Q: What does DFT-r2SCAN give for cubic V$_3$Sn(100) [Pm-3n]?
A: The surface energy γ is 1.94 J/m^2.